DFT results

Crystal; Space group; Method; States at the Fermi level [per eV per atom]
Ti2VAl; Cmcm; r2SCAN; 0.56
CdNaFr₂F₆; Fm3̄m, No. 225; r2SCAN; 0.67
RhIrAl2; P4/mmm; r2SCAN; 0.26
ScZr; Pnma; r2SCAN; 1.06
Cu₇As; Pmmn, No. 59; r2SCAN+rVV10; 0.30
AgPd₂P₂O₈; Fddd, No. 70; r2SCAN; 0.37
Mn3CrSe6; R3; r2SCAN; 0.29
Ti2V4Ge3C3; C2/c; r2SCAN; 0.56
CuPdNiTi; I4̄m2, No. 119; r2SCAN; 0.43
Y2Rh4Ga3Ge; P-4m2; r2SCAN; 0.51
AlPtPdZr; F4̄3m, No. 216; r2SCAN; 0.57
RhCuLa₂O₆; P1̄, No. 2; r2SCAN+U; 0.12